Computed values

Within r²SCAN, VRe5B3 (C2) (no spin) is found to have a calculated density of 16.58 g/cm³, a cohesive energy (E_coh) of 7.13 eV/atom and a density of states at the Fermi energy of 0.472 per eV per atom.